crystal & symmetry & theory & result \\
\hline
Au2Cu3NiSn2 & Amm2 & GGA-PBEsol & conventional cell volume 245.4 Å³; number of atoms in the cell 16; volume per atom 15.34 Å³ \\
monoclinic ZrTi$_{2}$PtSi$_{4}$ & Pm & PET-OMat-S (machine-learned potential) & conventional cell volume (8 atoms) 125.2 Å³ \\
La3MnSb2O3 & P4/nmm & r2SCAN meta-GGA & conventional cell volume 404.5 Å³; number of formula units Z 2 \\
RaO2 & C2/m & AM05 & conventional cell volume 106.2 Å³; number of atoms in the cell 6 \\
rhombohedral ordered CaTe$_{0.25}$Se$_{0.75}$ & R$\bar{3}$m & GGA-PBEsol & conventional cell volume (hexagonal axes) 639.8 Å³; number of atoms in the cell 24 \\
triclinic La$_{4}$Bi$_{2}$O$_{6}$(SO$_{4}$)Se$_{2}$ & P1 & r2SCAN meta-GGA & conventional cell volume (38 atoms) 703.4 Å³ \\
orthorhombic V$_{6}$Mn$_{5}$Ge & Immm & r2SCAN meta-GGA & conventional cell volume (24 atoms) 327.4 Å³; volume per atom 13.64 Å³ \\
orthorhombic Cs$_{2}$Ge$_{2}$Br$_{3}$I$_{3}$ & Pmmm & PET-OMat-S (machine-learned potential) & conventional cell volume 395.5 Å³; number of formula units Z 1; volume per atom 39.55 Å³ \\